Simulation summary

## SrSiOS2 (Cm)
r2SCAN meta-GGA results
heat of formation: -2.13 eV/atom

## wurtzite GeC (P63mc), (0001) biaxial strain, ε = +1%
GGA-PBEsol results
a-axis length: 3.261 Å
length of lattice vector c: 5.299 Å
crystal density: 5.761 g cm⁻³
mean nearest-neighbour (NN) spacing: 1.993 Å
shortest C–X distance (X in the first shell): 1.993 Å
longest C bond length in the first coordination shell: 1.994 Å

## sulvanite-type Cu3NbSe4
perturbation theory (r2SCAN) results
electronic contribution to the dielectric constant as entered in AMSET: 6.9

## TiMoC (I-4m2)
PET-MAD-S 1.6 (machine-learned potential) results
remark: without LO-TO splitting
highest-frequency Γ mode without LO–TO splitting: 731 cm-1

## Ba2NCl (R-3m)
PET-OMAD-S (machine-learned potential) results
volume: 27.0 Å³ per atom

## VPt3 (Pm-3m)
r2SCAN meta-GGA results
root-mean-square band velocity at E_F: 3.62 10⁵ m/s
difference in squared plasma frequency (majority spin minus minority spin): 10.1 eV²

## MgZnSb (Pnma)
GGA-PBE results
crystal density: 5.15 g cm⁻³
E_compound − E_competing phases: 98 meV per atom
E_coh: 1.89 eV/atom
DOS at E_F: 0.23 per eV per atom

## BeThO3 (P21)
r2SCAN, of the electrons alone results
birefringence: 0.036
n: 1.995

## rhombohedral perovskite KNbO3
GGA-PBEsol results
arithmetic mean of the Voigt and Reuss shear moduli: 46.17 GPa
polycrystalline Young's modulus (Hill): 124.3 GPa
maximum phonon frequency at Γ (simulation cell): 891.0 cm-1
Poisson's ratio (Hill): 0.346
aggregate compressional wave velocity V_P: 6.485 km s⁻¹
polycrystalline shear wave velocity: 3.146 km s⁻¹

## zinc-blende GaAs
WC results
computed lowest direct bandgap: 0.315 eV
observed: band gap = 1.4 eV (300 K)

## MnMo(BO3)2 (R-3)
r2SCAN+U results
largest atomic magnetic moment: 4.30 μ_B
volume magnetization μ_0M: 0.35 T

## Ge2ON2 (Cmc21)
r2SCAN+D4 results
heat of formation: -0.70 eV/atom